With r2SCAN, we obtain for hexagonal Ga6 La2 Sr1 [P6/mmm, hexagonal] a mean Bader charge (Sr) of 1.37 e, a mean Bader charge (La) of 1.48 e and a mean Bader charge (Ga) of -0.72 e.

With r2SCAN+rVV10, we obtain for Ca3EuI8 [R-3m] a sizes of spin moments (with spin-orbit coupling, Eu) of 6.90 μB and a net spin moment (with spin-orbit coupling) of 6.98 μB per formula unit.

Calculations on monoclinic Cu3 O3 Sc1 [P2/c, monoclinic] with r2SCAN yield a formation energy of -1.62 eV/atom.

With rigid-ion Morse (force field), we obtain for cubic titanium orthosilicate (TiSiO4) [F-43m, cubic] a lowest optical phonon at the zone centre (negative if imaginary) of 80.62 cm⁻¹.

With r2SCAN+rVV10, we obtain for monoclinic Al1 Ba1 Bi1 S4 [P21/m, monoclinic] an energy above hull of 58 meV/atom, a cohesive energy of 4.33 eV/atom, a density of 4.63 g/cm³ and a formation energy with spin-orbit coupling of -1.305 eV/atom.

With r2SCAN, we obtain for orthorhombic Ge1 Nb4 V1 [Amm2, orthorhombic] a volume of 16.7 Å³/atom.

With r2SCAN+U, we obtain for rhombohedral O6 Sc1 Ta1 V2 [R3, rhombohedral] a bulk over shear modulus of 2.37, a longitudinal sound speed of 6.71 km/s, a transverse sound speed of 3.49 km/s, a mean sound speed of 3.90 km/s, a Debye temperature of 518 K and a minimum lattice thermal conductivity of 1.5 W/(m K).

With r2SCAN+rVV10, we obtain for monoclinic Hf1 Mg2 Se8 Sn2(201) surface [C2/m, monoclinic] (remark: may be polar) a surface energy of 0.48 J/m2.

With r2SCAN, we obtain for TaMoFe4 [F-43m] a net magnetic moment of 1.62 μB/atom.

With r2SCAN+rVV10, we obtain for TaSb3S8 [R-3m] a rms displacement along one axis at 298 K (Ta) of 0.112 Å, a rms displacement along one axis at 298 K (Sb) of 0.111 Å and a rms displacement along one axis at 298 K (S) of 0.114 Å.

With r2SCAN, we obtain for tetragonal Ba1 Nd2 O5 Pt1 [P4/mbm, tetragonal] an electron Frohlich coupling of 2.28, an electron polaron binding of 106 meV, an electron polaron mass of 1.1 m_e, a hole Frohlich coupling of 4.57, a hole polaron binding of 222 meV and a mean longitudinal polar phonon of 45 meV.

Calculations on n-type carriers in orthorhombic Pb1 Sr2 [Pnma, orthorhombic] with r2SCAN + spin-orbit coupling (remark: The undoped crystal's own electrons and holes change the coefficient by 10 μV/K or more up to 10¹⁸ per cm³ at 600 K and up to 10¹⁹ at 900 K, and the second set's often at heavier doping and lower temperature too. Those values hang on the gap, and on giving electrons and holes the same relaxation time. r2SCAN usually makes a gap too narrow. HSE06 gives these bands a gap of 0.12 eV) yield a highest power factor over relaxation time (600 K) of 26 ×10¹⁰ W/(m K² s) and a highest power factor over relaxation time (900 K) of 43 ×10¹⁰ W/(m K² s).

With GW (G₀W₀@PBE), we obtain for cubic perovskite CsHgF3 (-1.2% biaxial strain parallel to (111)) a calculated smallest direct gap of 4.798 eV.

Calculations on the a-HfO2/largely disordered LaRe interface, with 2 O/nm² at the interface with r2SCAN with HSE06 band edges (remark: a learned potential made the glass; doubtful) yield a hole barrier of 4.633 eV.

With r2SCAN+rVV10 with HSE06 band edges, we obtain for Sr2NI (10-11) [R-3m] grown on Se (10-10) [P3121] a valence offset (film less substrate) of 0.23 eV and a conduction offset (film less substrate) of 1.45 eV.

Calculations on trigonal tin diiodide (SnI2) [P3m1, trigonal] (cell parameters taken from PbI2) with r2SCAN+rVV10 yield a lowest optical phonon at the zone centre (negative if imaginary) of 12.56 cm⁻¹.

With r2SCAN+rVV10, we obtain for orthorhombic Au1 Se1 Tl1 [Pmma, orthorhombic] an energy above hull of 14 meV/atom, a cohesive energy of 3.23 eV/atom, a density of 9.77 g/cm³ and a formation energy with spin-orbit coupling of -0.227 eV/atom.

Calculations on triclinic Ir1 Na6 O8 [P-1, triclinic] with r2SCAN yield a mean Bader basin volume (Na) of 8.1 Å³, a mean Bader basin volume (Ir) of 10.3 Å³ and a mean Bader basin volume (O) of 15.5 Å³.

Calculations on orthorhombic Mg3 Mn1 O4 [Pmmm, orthorhombic] (-1.6% biaxial strain parallel to (010)) with r2SCAN yield a volume of 9.5 Å³/atom.

With r2SCAN, we obtain for tetragonal Ga2 Ir2 Y1 [P4/nmm, tetragonal] an interband ε2 (0.5 eV) of 49, an interband ε2 (0.75 eV) of 36, an interband ε2 (1 eV) of 29, an interband ε2 (1.25 eV) of 17, an interband ε2 (1.5 eV) of 23 and an interband ε2 (2 eV) of 23.

With r2SCAN with HSE06 band edges, we obtain for Mg on In's site in InAlN2 [Pna21] (in equilibrium with the phases into which the crystal would decompose) (remark: further charges may be stable) a formation energy with Fermi level at valence band top (charge +1) of 2.66 eV, a formation energy with Fermi level at valence band top (charge 0) of 1.75 eV and a formation energy with Fermi level at valence band top (charge -1) of 2.38 eV.

Calculations on KRbNa2Cd2Te4 [C222] with PBEsol (remark: doubtful) yield a mean electronic relative permittivity of 6.452 and a long-wavelength refractive index (mean over directions) of 2.540.

With r2SCAN, we obtain for monoclinic As2 O6 Sr1 [C2/c, monoclinic] an energy above hull of 40 meV/atom, a cohesive energy of 4.62 eV/atom and a density of 4.73 g/cm³.

With PBEsol, we obtain for tetragonal Ag6 Ca1 [I4/mmm, tetragonal] a resistivity at 300 K of a square wire 8 nm wide of 18.2 μΩ cm.